Calculated properties

Task: estimate the DFT (r2SCAN) result for Ni3PtGa2 (No. 65).
Answer: elastic constant (C11) 266 GPa, elastic constant (C12) 164 GPa, elastic constant (C13) 172 GPa, elastic constant (C22) 264 GPa, elastic constant (C23) 160 GPa and elastic constant (C33) 252 GPa

Task: estimate the r2SCAN+rVV10 result for C8H8Br2CdN2S2 (No. 2).
Answer: elastic constant (C45) -0.4 GPa, elastic constant (C46) -3.7 GPa and elastic constant (C56) 0.2 GPa